Simulation summary

With r2SCAN, we obtain for Ca6CrN5 (P6_3/mcm) a unit-cell volume of 410.6 Å³ and a number of formula units Z of 2.
With r2SCAN+rVV10, we obtain for CoTh4Se2S (P2/m) a unit-cell volume of 201.1 Å³ and a number of atoms in the cell of 8.
With PW91, we obtain for O3-NaScO2 (R-3m) a unit-cell volume (hexagonal axes, Z = 3) of 144.0 Å³ and a volume per atom of 12.00 Å³.
Calculations on Ba3SbI3 (Pm-3m) with HSEsol yield a unit-cell volume of 333.5 Å³, a number of atoms in the cell of 7 and a volume per atom of 47.64 Å³.
With r2SCAN, we obtain for Au3In4Sn (P4mm) a unit-cell volume of 180.6 Å³ and a number of formula units Z of 1.
Calculations on YCu2P2 (P-3m1) with PBEsol yield a unit-cell volume (Z = 1) of 81.64 Å³.
Calculations on Ba2SnTiO6 (Amm2) with r2SCAN yield a unit-cell volume of 272.4 Å³ and a number of atoms in the cell of 20.
With MACE-MPA-0 (machine-learned potential), we obtain for Au2Ag8InSb (C2/m) a unit-cell volume of 455.7 Å³, a number of atoms in the cell of 24 and a volume per atom of 18.99 Å³.
With PBEsol+D3, we obtain for 4H-cadmium iodide a unit-cell volume of 205.6 Å³ and a number of formula units Z of 2.
With LDA, we obtain for ZnTe (zinc telluride) (R3m) a unit-cell volume (hexagonal axes) of 1002 Å³, a number of atoms in the cell of 36 and a volume per atom of 27.83 Å³.
Calculations on Ir2Ni (P-3m1) with PBEsol yield a unit-cell volume (3 atoms) of 39.08 Å³.
Calculations on Al2InGaO6 (P-6m2) with PBE yield a unit-cell volume of 111.9 Å³ and a number of atoms in the cell of 10.
Calculations on Pt6Si2P (I4/mmm) with r2SCAN yield a unit-cell volume (Z = 2) of 279.2 Å³.
With PBEsol, we obtain for Mg2TiTaN4 (P2/m) a unit-cell volume (Z = 1) of 80.02 Å³ and a volume per atom of 10.00 Å³.
With PBEsol, we obtain for TaAlRu3 (Cmcm) a unit-cell volume of 285.4 Å³ and a number of atoms in the cell of 20.
Calculations on Mg2SnSe4 (Fd-3m) with PET-OMAD-S+D3(BJ) (machine-learned potential) yield a unit-cell volume of 1324 Å³, a number of formula units Z of 8 and a volume per atom of 23.65 Å³.